When MoSSe on WTe2 is calculated with HSE06 with r²SCAN's spin-orbit shift, the calculated lower sheet's gap is 1.139 eV and the calculated upper sheet's gap is 1.938 eV.

We ran HSE06 with r²SCAN's spin-orbit shift on HfSSe on ZrSe2 and found that its calculated lower sheet's gap is 1.08 eV and its calculated upper sheet's gap is 1.41 eV.

When MoSSe on Mo0.5W0.5S2 is calculated with HSE06 with r²SCAN's spin-orbit shift, the calculated lower sheet's gap is 2.051 eV and the calculated upper sheet's gap is 1.938 eV.

We ran HSE06 with r²SCAN's spin-orbit shift on a bilayer with PtTeS on top of HfSSe and found that its calculated lower sheet's gap is 1.41 eV and its calculated upper sheet's gap is 1.23 eV.

When a bilayer with SnO on top of MoS₂ is calculated with HSE06 with r²SCAN's spin-orbit shift, the calculated lower sheet's gap is 2.07 eV and the calculated upper sheet's gap is 3.96 eV.

When In2Se3-tet on ZrSeS is calculated with HSE06 with r²SCAN's spin-orbit shift, the calculated lower sheet's gap is 1.376 eV and the calculated upper sheet's gap is 1.504 eV.

We ran HSE06 with r²SCAN's spin-orbit shift on MoTeS on PdS2 and found that its calculated lower sheet's gap is 2.21 eV and its calculated upper sheet's gap is 1.49 eV.

When a bilayer with Mo₀.₂₅W₀.₇₅S₂ on top of PtSSe is calculated with HSE06 with r²SCAN's spin-orbit shift, the calculated lower sheet's gap is 2.11 eV and the calculated upper sheet's gap is 2.05 eV.

We ran HSE06 with r²SCAN's spin-orbit shift on a bilayer with PdSe₂ on top of PtSSe and found that its calculated lower sheet's gap is 2.11 eV and its calculated upper sheet's gap is 2.25 eV.

When a bilayer with PtSTe on top of HfNCl is calculated with HSE06 with r²SCAN's spin-orbit shift, the calculated lower sheet's gap is 3.37 eV and the calculated upper sheet's gap is 1.23 eV.

We ran HSE06 with r²SCAN's spin-orbit shift on a bilayer with GeS on top of MoTe₂ and found that its calculated lower sheet's gap is 1.37 eV and its calculated upper sheet's gap is 2.38 eV.

When a bilayer with BiClTe on top of SnSe₂ is calculated with HSE06 with r²SCAN's spin-orbit shift, the calculated lower sheet's gap is 1.45 eV and the calculated upper sheet's gap is 1.54 eV.